compound & symmetry & functional & result \\
\hline
La$_2$AgF$_8$ & C2/m & r2SCAN & linear pressure coefficient of E$_g$ 20.8 meV/GPa; calculated V(dE_g/dV) -0.57 eV; calculated hydrostatic deformation potential of the lowest direct gap (dE/d ln V) -0.17 eV; logarithmic volume derivative of the magnetic moment 0.03; bulk modulus −V(∂P/∂V) 27.4 GPa \\
BaSr$_2$(BO$_3$)$_2$ & C2/m & r2SCAN & linear pressure coefficient of E$_g$ 102 meV/GPa; calculated V(dE_g/dV) -4.11 eV; calculated hydrostatic deformation potential of the lowest direct gap (dE/d ln V) -4.11 eV; bulk modulus −V(∂P/∂V) 40.4 GPa \\
Na5Y4Si4O16F & I-4 & r2SCAN & linear pressure coefficient of E$_g$ 60.8 meV/GPa; calculated V(dE_g/dV) -7.05 eV; calculated hydrostatic deformation potential of the lowest direct gap (dE/d ln V) -7.29 eV; bulk modulus −V(∂P/∂V) 116 GPa \\
SrPbSiS$_4$ & P2$_1$/m & r2SCAN+rVV10 & linear pressure coefficient of E$_g$ -48.1 meV/GPa; calculated V(dE_g/dV) 1.86 eV; calculated hydrostatic deformation potential of the lowest direct gap (dE/d ln V) 0.66 eV; bulk modulus −V(∂P/∂V) 38.7 GPa \\